Computed values

We ran r2SCAN on thiospinel Rh2FeS4 and found that its D_calc is 5.35 g/cm³.

When the (12-30) surface of ReOs3Ir3 (space group P63/m) is calculated with r2SCAN, the E_surf is 3.35 J/m^2.

We ran r2SCAN on ZnPd3Mg4 (space group P4/mmm) and found that its spectral reflectance R(λ) at 450 nm is 72 %, its spectral reflectance R(λ) at 550 nm is 70 %, its spectral reflectance R(λ) at 633 nm is 74 % and its spectral reflectance R(λ) at 650 nm is 76 %.

We ran r2SCAN on Na3Rb2IO6 (space group C2/m) and found that its m_h* (16° from a) is 5.0 m_0 and its hole effective mass at 16° from the c* axis is 12 m_0.

When Zr4ScB4C3 (space group P-3m1) is calculated with r2SCAN, the calculated energy gap is 0.00 eV.

When Au4PdY (space group R3m) is calculated with r2SCAN, the a-axis lattice constant is 5.436 angstrom, the lattice constant c is 13.33 angstrom, the D_calc is 14.36 g/cm³ and the average nearest-neighbor distance is 2.864 angstrom.

We ran r2SCAN on In2CaF8 (space group C2/m) and found that its electronic contribution to the dielectric constant is 2.20, its ionic part of the relative permittivity is 5.19, its optical index n is 1.48, its birefringence is 0.054, its reflectance R (hν < E_g) is 0.038 and its α_el is 10.9 Å³ per formula unit.

When La2Sr (space group P-3m1) is calculated with r2SCAN, the optical dielectric constant (real part, 633 nm) is -9.0 and the imaginary part of the dielectric function at 633 nm is 18.

We ran r2SCAN on Ti2GeN (space group P63/mmc) and found that its n(N 2p) per atom summed over filled states is 4.1 and its band center ε_2p − E_F of occupied N states is -5.77 eV.

When Mo2MgO7 (space group P21/c) (at 300 K) is calculated with r2SCAN, the median heat-carrier speed is 2.0 km s⁻¹.

When the TiMgHo2O6 (10-1) surface (space group P21/c) is calculated with r2SCAN, the E_surf is 1.60 J/m^2.

We ran r2SCAN on Ag2Pt15La2 (space group R-3m) and found that its (ρλ)_max (worst transport axis) is 17.6 ×10⁻¹⁶ Ω m².

When the Cu2MgY2 (110) surface (space group P4/mbm) (outermost layer a half layer of Mg, subsurface Y) is calculated with r2SCAN, the E_surf is 1.17 J/m^2.

We ran Boltzmann equation in the hybrid HSE06 on Mg4LuKS6 (space group R-3m) (temperature: 300) and found that its HSE06-BTE ⟨κ_l⟩ at 300 K is 7.71 W/m-K, its smallest principal value of the HSE06 BTE lattice thermal conductivity tensor at 300 K is 1.97 W/m-K, its lattice thermal conductivity anisotropy ratio κ_max/κ_min at 300 K (BTE, HSE06) is 5.37, its mean ratio of phonon linewidth to phonon frequency at 300 K from the Boltzmann equation with HSE06 force constants is 1.09 % and its off-diagonal fraction κ_OD/κ_L at 300 K from phonon Boltzmann transport at the HSE06 level is 1.85 %.

We ran r2SCAN with HSE06 band edges on Mn substituting for Zr (Mn_Zr) in ZrPdBi2O6 (space group C2) (in the growth that favours it most) (remark: further charges may be stable; Its formation energy is below zero at every Fermi level, so either the crystal takes up this defect in bulk, or a competing phase that would limit it isn't listed) and found that its formation energy (E_F = E_g/2) is -0.39 eV.

When ZnNi5Se (space group P4/mmm) is calculated with r2SCAN, the ⟨q_Bader⟩(Ni) is 0.03 e, the ⟨q_Bader⟩(Zn) is 0.33 e and the ⟨q_Bader⟩(Se) is -0.47 e.

When Nb6CS2 (space group P21/c) is calculated with r2SCAN, the nearest-neighbour bond length d(Nb–C) is 2.19 angstrom and the nearest-neighbour bond length d(Nb–S) is 2.42 angstrom.

We ran r2SCAN on Al4Mn2Sc (space group I4/mmm) and found that its lightness in the CIE L*a*b* color space is 75, its a* is -1, its b* is 2 and its C*_ab is 3.

When ScCuS2 (space group R3m) is calculated with r2SCAN, the energy separation ΔE to the next valence band is 0.00 eV.

We ran r2SCAN on K2TaF7 (space group Pnma) and found that its ⟨q_Bader⟩(K) is 0.92 e, its ⟨q_Bader⟩(Ta) is 3.27 e and its ⟨q_Bader⟩(F) is -0.73 e.

When Cu5Fe3 (space group P2/m) (at 8 GPa) is calculated with PBEsol+DMFT, the highest long-lived on-site d-electron moment in the paramagnetic (PM) phase is 2.151 μB and the max. instantaneous d moment is 2.485 μB.

When Fe8Mn4GeSi3 (space group R-3m) is calculated with r2SCAN, the Ge-site V_zz is 3.04 ×10²¹ V/m², the germanium electric field gradient (EFG) asymmetry parameter is 0.00, the magnitude of e²qQ/h at the Ge site is 14.4 MHz and the position of the highest-frequency peak in the germanium NQR spectrum is 2.40 MHz.

We ran r2SCAN+rVV10 on the InHg2AgSe4 (110) surface (space group I-42m) (outermost layer a half layer of Hg2Se2, subsurface AgInSe2) and found that its mean in-plane tensile surface stress is 0.4 N/m.

We ran r2SCAN on In2Sr2Ba (space group P4/mbm) and found that its lightness in the CIE L*a*b* color space is 84, its a* is -2, its b* is 13 and its C*_ab is 13.

We ran r2SCAN shifted to the HSE06 gap on SrTeO4 (space group I41/a) and found that its long-wavelength refractive index is 1.83, its electronic contribution to the dielectric constant is 3.33, its n(589 nm) is 1.86, its static electronic birefringence is 0.024, its birefringence at a wavelength of 589 nm is 0.024 and its V_d is 34.

We ran HSE06 on MnVZr2 (space group R-3m) and found that its density of electronic states g(E) within roughly 0.4 eV on either side of the Fermi level is 0.618 states/eV per atom, its spin polarization around the Fermi energy is -17.97 % and its highest spin moment of any atom is 4.482 μB.

When Nb2PdSe6 (space group C2/m) is calculated with r2SCAN+rVV10, the ħω_p is 1.83 eV, the square root of the mean-square Fermi velocity is 4.05 ×10⁵ m/s, the product of resistivity and mean free path is 64.1 ×10⁻¹⁶ Ω m², the minimum unscreened plasma frequency is 0.44 eV, the highest plasma frequency ω_p in any direction is 2.92 eV and the best-axis ρλ is 26.7 ×10⁻¹⁶ Ω m².

We ran revTPSS on the GaAl2PAs2 (010) surface (space group Imm2) (5.9 Å film) and found that its calculated energy gap is 0.52 eV.

We ran r2SCAN on HfTa3N6 (space group P21/m) and found that its nearest-neighbour bond length d(Ta–N) is 2.01 angstrom and its nearest-neighbour bond length d(Hf–N) is 2.26 angstrom.

When V4SrRb2O12 (space group P4/nbm) is calculated with r2SCAN, the maximum phonon frequency is 1035 1/cm, the highest zone-center longitudinal optical phonon frequency is 1026 1/cm, the phonon band centre is 362 1/cm, the Debye temperature from the first moment of the phonon density of states is 695 K, the widest phononic band gap is 111 1/cm and the zero-point energy is 67.4 meV per atom.

We ran r2SCAN+rVV10 on C6H10N18O2 (space group P-1) and found that its mean Bader atomic volume of carbon is 6.7 Å³, its mean Bader atomic volume of hydrogen is 2.5 Å³, its mean Bader atomic volume of oxygen is 15.6 Å³ and its mean Bader atomic volume of nitrogen is 13.0 Å³.

We ran WC on the scheelite-type VLuO4 (101) surface (space group I41/a) (9.0 Å film) (remark: doubtful: it includes the strain energy of another functional's geometry) and found that its E_surf is 1.12 J/m^2.